{"compound": "tetragonal Cu2SrSb2", "space_group": "#129", "method": "PET-OMat-S (machine-learned potential)", "unit-cell volume (10 atoms) [Å³]": 228.0}
{"compound": "Ba3Dy2P4S16", "space_group": "Pbcn", "method": "MS2", "unit cell volume [Å³]": 2530, "number of atoms in the cell": 100, "volume per atom [Å³]": 25.30}
{"compound": "CoNi3Si4", "space_group": "Pm", "method": "PET-MAD-S 1.6 (machine-learned potential)", "cell volume V [Å³]": 94.37, "number of atoms in the cell": 8}
{"compound": "monoclinic Al4SbN3", "space_group": "#4", "method": "PET-OMAD-S+D3(BJ) (machine-learned potential)", "unit cell volume [Å³]": 224.1, "number of formula units Z": 2, "volume per atom [Å³]": 14.01}
{"compound": "Hf4MoWPb2", "space_group": "P4/mmm", "method": "r2SCAN", "cell volume V [Å³]": 162.6, "number of formula units Z": 1, "volume per atom [Å³]": 20.32}
{"compound": "GaAl3As4", "space_group": "P2/m", "method": "SCAN+rVV10", "unit cell volume (8 atoms) [Å³]": 145.6}
{"compound": "rhombohedral GaCd3La4", "space_group": "#166", "method": "r2SCAN", "unit cell volume (hexagonal axes) [Å³]": 707.3, "number of formula units Z": 3}
{"compound": "tetragonal Al2CuCo", "space_group": "#123", "method": "PBE", "unit cell volume (Z = 1) [Å³]": 49.52}
{"compound": "rhombohedral Pb3Cs2S4", "space_group": "#146", "method": "r2SCAN", "cell volume (hexagonal axes, Z = 3) [Å³]": 1093}
{"compound": "AuAl", "space_group": "Pm-3m", "method": "r2SCAN", "cell volume [Å³]": 32.20, "number of formula units Z": 1}
{"compound": "monoclinic GaAlSb2O8", "space_group": "#8", "method": "HSE06", "unit cell volume [Å³]": 290.1, "number of formula units Z": 2}
{"compound": "pyrite-type SnN2", "method": "PET-MAD-S 1.6 (machine-learned potential)", "unit cell volume (Z = 4) [Å³]": 131.3, "volume per atom [Å³]": 10.94}
{"compound": "triclinic W4PCl11", "space_group": "#1", "method": "r2SCAN+U+rVV10", "unit cell volume [Å³]": 797.1, "number of atoms in the cell": 32}
{"compound": "tetragonal CuCoMn2Sb2", "space_group": "#115", "method": "PBEsol", "volume of the unit cell (6 atoms) [Å³]": 100.6, "volume per atom [Å³]": 16.77}
{"compound": "cubic BiAgRb2Cl6", "space_group": "#225", "method": "r2SCAN", "cell volume V [Å³]": 1236, "number of atoms in the cell": 40, "volume per atom [Å³]": 30.90}
{"compound": "Al4NPAs2", "space_group": "Pm", "method": "MACE-MPA-0 (machine-learned potential)", "cell volume V (Z = 1) [Å³]": 150.9, "volume per atom [Å³]": 18.86}